* Ba3HfFe2O9 [P-3m1], neutral missing iron atom (v_Fe), 30 atoms per supercell: PBEsol+DMFT largest long-lived d-shell local moment in the paramagnetic state 3.049 Bohr magnetons, largest instantaneous d-shell magnetic moment 3.295 Bohr magnetons
* Ir3Co4 [R3m], uniaxial [1-100] strain of +2%: PBEsol+DMFT largest long-lived d-shell local moment in the paramagnetic state 0.942 Bohr magnetons, largest instantaneous d-shell magnetic moment 1.672 Bohr magnetons, quasiparticle mass renormalisation 2.042
* InMnVF6 [P312], uniaxial [11-20] strain of -2.4%: PBEsol+DMFT largest long-lived d-shell local moment in the paramagnetic state 4.912 Bohr magnetons, largest instantaneous d-shell magnetic moment 4.921 Bohr magnetons
* Co5AlCu [I4mm]: PBEsol+DMFT largest long-lived d-shell local moment in the paramagnetic state 0.939 Bohr magnetons, largest instantaneous d-shell magnetic moment 1.646 Bohr magnetons, quasiparticle mass renormalisation 2.325
* ScMnAu2 [P4/mmm]: PBEsol+DMFT (remark: not the ground state) largest long-lived d-shell local moment in the paramagnetic state 3.614 Bohr magnetons, largest instantaneous d-shell magnetic moment 3.732 Bohr magnetons
* Cd2Mn3O8 [C2/m]: PBEsol+DMFT (remark: not the ground state) largest long-lived d-shell local moment in the paramagnetic state 2.961 Bohr magnetons, largest instantaneous d-shell magnetic moment 3.156 Bohr magnetons
* PdHBr6 [C2/m]: PBEsol+DMFT largest long-lived d-shell local moment in the paramagnetic state 0.024 Bohr magnetons, largest instantaneous d-shell magnetic moment 0.990 Bohr magnetons, quasiparticle mass renormalisation 1.004
* MnFe3Pt [I4mm]: PBEsol+DMFT largest long-lived d-shell local moment in the paramagnetic state 3.270 Bohr magnetons, largest instantaneous d-shell magnetic moment 3.500 Bohr magnetons
* CoNi3 [R-3m]: PBEsol+DMFT largest long-lived d-shell local moment in the paramagnetic state 0.986 Bohr magnetons, largest instantaneous d-shell magnetic moment 1.673 Bohr magnetons, quasiparticle mass renormalisation 2.326
* Mn3CuPtNi7 [Pmmm]: PBEsol+DMFT largest long-lived d-shell local moment in the paramagnetic state 3.511 Bohr magnetons, largest instantaneous d-shell magnetic moment 3.676 Bohr magnetons
* Hf5Mn4Cu [P4/mmm], uniaxial [110] strain of +1.2%: PBEsol+DMFT largest long-lived d-shell local moment in the paramagnetic state 0.819 Bohr magnetons, largest instantaneous d-shell magnetic moment 2.049 Bohr magnetons, quasiparticle mass renormalisation 1.478
* nickel disulfide [P63mc], -3.6% strain along the [11-20] axis, no transverse cell relaxation: PBEsol+DMFT largest long-lived d-shell local moment in the paramagnetic state 0.053 Bohr magnetons, largest instantaneous d-shell magnetic moment 1.110 Bohr magnetons, quasiparticle mass renormalisation 1.097
* AgAlTiSe4 [I-4]: PBEsol+DMFT largest long-lived d-shell local moment in the paramagnetic state 0.000 Bohr magnetons, largest instantaneous d-shell magnetic moment 1.485 Bohr magnetons
* CuCrTe2 [R-3m], at a pressure of 4 GPa: PBEsol+DMFT largest long-lived d-shell local moment in the paramagnetic state 3.063 Bohr magnetons, largest instantaneous d-shell magnetic moment 3.323 Bohr magnetons
* CrFe2Ru [I4/mmm]: PBEsol+DMFT largest long-lived d-shell local moment in the paramagnetic state 0.654 Bohr magnetons, largest instantaneous d-shell magnetic moment 2.059 Bohr magnetons, quasiparticle mass renormalisation 1.740
* chalcopyrite AgAlSe2 [I-42d], Pd substituting for Ag, 1 in 10: PBEsol+DMFT largest long-lived d-shell local moment in the paramagnetic state 0.726 Bohr magnetons, largest instantaneous d-shell magnetic moment 0.911 Bohr magnetons
* TiSeHBr [R3m], fixed HfSeHBr cell: PBEsol+DMFT largest long-lived d-shell local moment in the paramagnetic state 0.063 Bohr magnetons, largest instantaneous d-shell magnetic moment 1.508 Bohr magnetons
* Fe2CoNi4 [Imm2]: PBEsol+DMFT largest long-lived d-shell local moment in the paramagnetic state 2.174 Bohr magnetons, largest instantaneous d-shell magnetic moment 2.553 Bohr magnetons
* Fe5Al3 [Cmmm], uniaxial [001] strain of +1.5%: PBEsol+DMFT largest long-lived d-shell local moment in the paramagnetic state 2.081 Bohr magnetons, largest instantaneous d-shell magnetic moment 2.451 Bohr magnetons
* LiVOsSn [F-43m]: PBEsol+DMFT largest long-lived d-shell local moment in the paramagnetic state 0.053 Bohr magnetons, largest instantaneous d-shell magnetic moment 1.851 Bohr magnetons
* Hf6FeGa2 [P-62m], at 8 GPa: PBEsol+DMFT largest long-lived d-shell local moment in the paramagnetic state 0.195 Bohr magnetons, largest instantaneous d-shell magnetic moment 1.712 Bohr magnetons, quasiparticle mass renormalisation 1.040
* LaRhGa [P4/nmm]: PBEsol+DMFT largest long-lived d-shell local moment in the paramagnetic state 0.026 Bohr magnetons, largest instantaneous d-shell magnetic moment 1.208 Bohr magnetons
* Pd5Ni4 [Immm]: PBEsol+DMFT largest long-lived d-shell local moment in the paramagnetic state 0.718 Bohr magnetons, largest instantaneous d-shell magnetic moment 1.058 Bohr magnetons
* NiPt [Amm2]: PBEsol+DMFT largest long-lived d-shell local moment in the paramagnetic state 0.463 Bohr magnetons, largest instantaneous d-shell magnetic moment 1.066 Bohr magnetons, quasiparticle mass renormalisation 1.812
* Sc3Pd2Cu [P4/mmm]: PBEsol+DMFT largest long-lived d-shell local moment in the paramagnetic state 0.006 Bohr magnetons, largest instantaneous d-shell magnetic moment 0.738 Bohr magnetons, quasiparticle mass renormalisation 1.003
* NiZn2Al [P63/mmc], fixed PtZn2Al cell: PBEsol+DMFT largest long-lived d-shell local moment in the paramagnetic state 0.016 Bohr magnetons, largest instantaneous d-shell magnetic moment 0.919 Bohr magnetons, quasiparticle mass renormalisation 1.085
* MnF2 [Pbcn]: PBEsol+DMFT largest long-lived d-shell local moment in the paramagnetic state 4.920 Bohr magnetons, largest instantaneous d-shell magnetic moment 4.928 Bohr magnetons
* manganese aluminum [Pm-3m], (110) biaxial strain, ε∥ = +1.6%, ε⊥ = 0: PBEsol+DMFT largest long-lived d-shell local moment in the paramagnetic state 2.657 Bohr magnetons, largest instantaneous d-shell magnetic moment 3.027 Bohr magnetons
* Ti5VAl2C4 [P-3m1]: PBEsol+DMFT largest long-lived d-shell local moment in the paramagnetic state 0.123 Bohr magnetons, largest instantaneous d-shell magnetic moment 1.740 Bohr magnetons, quasiparticle mass renormalisation 1.109
* ordered CrTe1.25Se0.75 [R3]: PBEsol+DMFT largest long-lived d-shell local moment in the paramagnetic state 3.662 Bohr magnetons, largest instantaneous d-shell magnetic moment 3.852 Bohr magnetons
* FeCoNi4 [C2/m], fixed FePdNi4 cell: PBEsol+DMFT largest long-lived d-shell local moment in the paramagnetic state 2.543 Bohr magnetons, largest instantaneous d-shell magnetic moment 2.768 Bohr magnetons
* TiNiSi-type MnCoSi, +2% strain along the [010] axis, no transverse cell relaxation: PBEsol+DMFT largest long-lived d-shell local moment in the paramagnetic state 3.039 Bohr magnetons, largest instantaneous d-shell magnetic moment 3.304 Bohr magnetons